Compound & Symmetry & Functional & Remark & Result \\
\hline
AgRhSe2 & No. 166 & r²SCAN & - & conventional cell volume (hexagonal axes, 12 atoms) 233.3 Å³ \\
TmAgS2 & I41md & r²SCAN & - & conventional cell volume (16 atoms) 340.2 Å³ \\
RbB3S5 & P1 & MACE-MPA-0 (machine-learned potential) & - & conventional cell volume 203.2 Å³; number of formula units Z 1; volume per atom 22.58 Å³ \\
YCuF6 & No. 148 & LDA+U & - & conventional cell volume (hexagonal axes) 297.1 Å³; number of formula units Z 3; volume per atom 12.38 Å³ \\
Co5GaBC & No. 44 & HSE06 & doubtful: it relaxed to a cell whose proportions differ from the given one's by over 8% & conventional cell volume 162.2 Å³; number of formula units Z 2 \\
MnIr2Al4 & No. 166 & r²SCAN & - & conventional cell volume (hexagonal axes, 21 atoms) 313.1 Å³ \\
rock-salt SnSb & Fm-3m & vdW-DF2 & - & conventional cell volume (8 atoms) 270.2 Å³; volume per atom 33.77 Å³ \\
Cu2HgSiS2Se2 & No. 1 & MACE-MPA-0 (machine-learned potential) & - & conventional cell volume (8 atoms) 172.4 Å³; volume per atom 21.55 Å³ \\
Sr2Zn2Sb3As & No. 107 & r2SCAN+rVV10 & - & conventional cell volume (16 atoms) 418.2 Å³; volume per atom 26.14 Å³ \\
CuSCN & Pbca & HSEsol & - & conventional cell volume (Z = 8) 517.1 Å³ \\
K2Na3Br5 & No. 12 & PET-MAD-S 1.6+D3(BJ) (machine-learned potential) & - & conventional cell volume 597.5 Å³; number of formula units Z 2; volume per atom 29.88 Å³ \\
Ac2FeN3 & Immm & r²SCAN & - & conventional cell volume 197.2 Å³; number of formula units Z 2 \\
wurtzite InN & P63mc & PBEsol & - & conventional cell volume 61.66 Å³; number of atoms in the cell 4 \\
BaSn2S5 & No. 56 & AM05 & - & conventional cell volume (Z = 4) 817.9 Å³ \\
Fr2RbBiF6 & No. 225 & HSE06 & - & conventional cell volume (40 atoms) 984.3 Å³; volume per atom 24.61 Å³ \\
ZrIrSn & No. 189 & r²SCAN & - & conventional cell volume (Z = 3) 173.5 Å³ \\
Ca2CdSnS4 & No. 25 & r²SCAN & - & conventional cell volume (8 atoms) 183.4 Å³; volume per atom 22.93 Å³ \\
NbPdPt2 & No. 59 & r²SCAN & - & conventional cell volume 123.9 Å³; number of atoms in the cell 8; volume per atom 15.49 Å³ \\
TiCo2Hg & No. 225 & r²SCAN & - & conventional cell volume (Z = 4) 217.9 Å³ \\
Si2GeC & No. 24 & PET-OMat-S (machine-learned potential) & - & conventional cell volume 248.8 Å³; number of formula units Z 4 \\
TaOF3 & No. 82 & r2SCAN+rVV10 & - & conventional cell volume 519.2 Å³; number of formula units Z 8 \\
Mn2Co4AlGe & P4/mmm & PET-OMat-S (machine-learned potential) & - & conventional cell volume 93.15 Å³; number of formula units Z 1; volume per atom 11.64 Å³ \\
Ba4NpZr3O12 & No. 229 & r2SCAN+U & - & conventional cell volume (40 atoms) 620.4 Å³ \\
AgLuS2 & No. 109 & r²SCAN & - & conventional cell volume (Z = 4) 336.6 Å³ \\